DFT results

When AgAu4Bi (F-43m, No. 216) is calculated with DFT-r2SCAN, the mean atoms-in-molecules (AIM) charge on Ag is 0.27 e, the mean atoms-in-molecules (AIM) charge on Au is -0.23 e and the mean atoms-in-molecules (AIM) charge on Bi is 0.64 e.

We ran r2SCAN+rVV10 on C6H6ClNO2S (Cc, No. 9) and found that its magnitude of CQ(S) is 3.94 MHz, its highest NQR transition frequency for S is 1.97 MHz, its principal EFG component Vzz at the Cl site is 35.5 ×10²¹ V/m², its Cl-site field-gradient asymmetry parameter is 0.11, its magnitude of CQ(Cl) is 70.2 MHz and its highest NQR transition frequency for Cl is 35.2 MHz.

When LaAg2AlPb (I4mm, No. 107) (I4mm ordered phase, 50% dissimilar pairs) is calculated with N12 (remark: doubtful: it includes the strain energy of another functional's geometry), the formation energy from the elements is -0.29 eV per atom.

We ran DFT-PBEsol on the (110) surface of NbCoNiAl (F-43m) (6.3 Å film) and found that its WF is 4.36 eV.